First-principles data

[SevenNet-l3i5 (machine-learned potential)] Cu3Sr2Ge (space group R-3m): conventional cell volume (hexagonal axes) = 361.3 Å³, number of atoms in the cell = 18
[r²SCAN] GaAgSiSe4 (space group I-4): conventional cell volume (Z = 2) = 347.5 Å³
[r²SCAN] YLa2Cs3O6 (space group C2/m): conventional cell volume = 486.2 Å³, number of formula units Z = 2
[DFT-LDA] 1T-TiSSe: conventional cell volume = 55.65 Å³, number of formula units Z = 1
[r²SCAN] CaBaAs2O7 (space group P-1): conventional cell volume = 331.1 Å³, number of formula units Z = 2
[WC] V2TiBaO8 (space group P-3m1): conventional cell volume (12 atoms) = 183.8 Å³
[GGA-PBEsol] AuLa2 (space group Fm-3m): conventional cell volume (Z = 4) = 382.5 Å³
[PET-OMAD-S+D3(BJ) (machine-learned potential)] Mg2BaSb2 (space group P-3m1): conventional cell volume (Z = 1) = 150.6 Å³
[GGA-PBE] AlYLa2O6 (space group P3m1): conventional cell volume = 140.7 Å³, number of formula units Z = 1
[MACE-MPA-0+D3(BJ) (machine-learned potential)] palladium dioxide (space group R-3m): conventional cell volume (hexagonal axes) = 104.9 Å³, number of formula units Z = 3
[GGA-PBE] epsilon-FeSi (space group P213): conventional cell volume = 88.96 Å³, number of formula units Z = 4
[r2SCAN+rVV10] Ir2La2I (space group R-3m): conventional cell volume (hexagonal axes, 15 atoms) = 425.2 Å³